Computed values

We ran r2SCAN+U on Ni$_2$PtIrO$_8$ in Cmmm and found that its volume of the conventional unit cell (24 atoms) is 249.8 Å³.

When C15 MgCu$_2$ is calculated with LAK, the volume of the conventional unit cell is 353.0 Å³, the number of atoms in the cell is 24 and the volume per atom is 14.71 Å³.

We ran GGA-PBEsol on 3R-CuRhO$_2$ and found that its volume of the conventional unit cell (hexagonal axes, 12 atoms) is 138.4 Å³.

We ran HSE06 on LaRhGe3 in I4mm and found that its volume of the conventional unit cell is 196.6 Å³ and its number of formula units Z is 2.

We ran GGA-PBEsol on LiNbCl$_6$ in R$\bar{3}$ and found that its volume of the conventional unit cell (hexagonal axes, Z = 3) is 558.9 Å³.

We ran r²SCAN on NiTi$_2$S$_4$ in Pm and found that its volume of the conventional unit cell is 240.4 Å³, its number of atoms in the cell is 14 and its volume per atom is 17.17 Å³.

When TiPt$_3$SSe$_7$ in P3m1 is calculated with PBE+D3(BJ), the volume of the conventional unit cell is 241.5 Å³ and the number of formula units Z is 1.

We ran r²SCAN on CuRhAl$_3$ in P3m1 and found that its volume of the conventional unit cell is 75.13 Å³, its number of atoms in the cell is 5 and its volume per atom is 15.03 Å³.

We ran optB88-vdW on zinc blende CdTe and found that its volume of the conventional unit cell (8 atoms) is 292.3 Å³.

We ran r2SCAN+rVV10 on Fr$_2$NiCrS$_4$ in P$\bar{1}$ and found that its volume of the conventional unit cell is 946.6 Å³, its number of atoms in the cell is 32 and its volume per atom is 29.58 Å³.

When CdS in R3m is calculated with PBE+D3(BJ), the volume of the conventional unit cell (hexagonal axes, 42 atoms) is 1063 Å³ and the volume per atom is 25.30 Å³.

When NbTiB4 in P6/mmm is calculated with PET-MAD-S 1.6 (machine-learned potential), the volume of the conventional unit cell is 53.22 Å³ and the number of atoms in the cell is 6.

When LiCa$_2$PSe in P4/mmm is calculated with LDA, the volume of the conventional unit cell is 122.3 Å³, the number of formula units Z is 1 and the volume per atom is 24.47 Å³.

When AgZn$_5$ in P$\bar{6}$2m is calculated with BEEF-vdW, the volume of the conventional unit cell is 94.95 Å³ and the number of formula units Z is 1.

When Be$_2$Nd$_2$SiO$_7$ in P$\bar{4}$2$_1$m is calculated with MACE-MPA-0+D3(BJ) (machine-learned potential), the volume of the conventional unit cell is 271.7 Å³ and the number of atoms in the cell is 24.

We ran GGA-PBEsol on ScZr$_3$N in Pm$\bar{3}$m and found that its volume of the conventional unit cell is 92.08 Å³, its number of atoms in the cell is 5 and its volume per atom is 18.42 Å³.

When BiSbSeTe$_2$ in P2/m is calculated with PET-OMAD-S+D3(BJ) (machine-learned potential), the volume of the conventional unit cell is 289.2 Å³, the number of formula units Z is 2 and the volume per atom is 28.92 Å³.

We ran HSE06+D3 on Ba4Au3Ge20 in Pm-3n and found that its volume of the conventional unit cell is 1218 Å³ and its number of atoms in the cell is 54.

When NaCdBi in Pnma is calculated with r2SCAN+rVV10, the volume of the conventional unit cell (12 atoms) is 337.6 Å³.

We ran r2SCAN+rVV10 on LaPdBi in Pmmn and found that its volume of the conventional unit cell (18 atoms) is 492.3 Å³.

We ran GGA-PBEsol on SrCaNiSi$_3$ in P$\bar{6}$2m and found that its volume of the conventional unit cell is 360.1 Å³ and its number of atoms in the cell is 18.

When LiZnBN2 in I-4m2 is calculated with HSE06, the volume of the conventional unit cell (Z = 2) is 121.0 Å³.

We ran r2SCAN+rVV10 on NaAg2IrCl8 in P2/m and found that its volume of the conventional unit cell is 275.3 Å³ and its number of atoms in the cell is 12.

When MnCoSb in P4/nmm is calculated with r²SCAN, the volume of the conventional unit cell (Z = 2) is 100.5 Å³.